Simulation summary

- C₈H₁₈N₂O₄ (No. 12): SevenNet-0+D3(BJ) (machine-learned potential) unit cell volume 512.1 Å³, number of atoms in the cell 64